At the r²SCAN shifted to the HSE06 gap level, CuF3 [P6322] shows an index of refraction at 589 nm for light polarized perpendicular to the c-axis of 2.15 and an index of refraction along c at a wavelength of 589 nm of 2.24.

According to r2SCAN, Al0.75Ba0.25O1.38 glass (remark: a learned potential made the glass) has a low-frequency dielectric constant of 10.173.

According to r²SCAN + SOC, rock-salt YAs [Fm-3m] (remark: The undoped crystal's own electrons and holes change the coefficient by 10 μV/K or more up to 10²⁰ per cm³ at 300 K, up to 10²⁰ at 600 K and up to 10²¹ at 900 K, and the second set's often at heavier doping and lower temperature too. Those values, of which some even have their sign reversed, hang on the overlap, and on giving electrons and holes the same relaxation time. r2SCAN can close a real gap. HSE06 gives these bands no gap) has an undoped Seebeck coefficient at 300 K of -10 uV/K, an undoped Seebeck coefficient at 600 K of -18 uV/K and an undoped Seebeck coefficient at 900 K of -23 uV/K.

According to HSE06, NaCdTeI [R3m] has a calculated E_gap of 1.98 eV.

According to LDA, CaAuSi [P4/nmm] has a volume per atom of 20.6 Å^3/atom.

According to r2SCAN, CuInMo2O8 [C2/c] has a ΔHf of -1.87 eV atom⁻¹.

According to r2SCAN, Sc4Co4Ga [C2/m] has a 4p-projected electron count per Ga site in the occupied bands of 2.7 and an EF-referenced center of mass of the occupied Ga 4p partial DOS of -2.94 eV.

According to r2SCAN, Mg3PtAg [Cmcm] has a Fermi-level density of states of 0.31 per eV per atom.

In experiments on K2Hg3Ge2S8 (Aea2), the band gap is 2.64 eV (α, orthorhombic). At the HSE06 level, alpha-K2Hg3Ge2S8 shows a calculated E_gap of 2.33 eV.

At the WC level, LaFe2Ga [P63/mmc] (lattice parameters set to LaFe2Si values) shows a density of states within about 0.2 eV of the Fermi energy of 0.973 states/eV per atom, a spin polarization ratio near the Fermi energy of -34.15 % and a max. atomic spin moment ms of 1.821 Bohr magnetons.

At the r2SCAN level, Pd2AuGa [Fmmm] shows a volume per atom of 15.3 Å^3/atom.

According to r2SCAN, Pb2(BO3)Br [P321] has a 2p-projected electron count per O site in the occupied bands of 4.9, a mean energy of the filled oxygen 2p states measured from the valence band edge of -3.18 eV, a 4p-projected electron count per Br site in the occupied bands of 5.5 and a mean energy of the filled bromine 4p states measured from the valence band edge of -1.12 eV.

According to r2SCAN, InTa5S8 [C2/m] has a mean imaginary part of the interband dielectric function from 800 to 2500 nm of 14.

According to r2SCAN, Ag3SF [P21/c] has a calculated E_gap of 0.41 eV.

According to r²SCAN+rVV10, MgSO3·6H2O [R3] has a constant-volume specific heat capacity at 298 K of 1.30 kJ/(kg K).

At the MS-B86bl level, IrCo2PtAl4 [R-3m] (remark: doubtful: it includes the strain energy of another functional's geometry) shows a ΔHf of -0.87 eV atom⁻¹.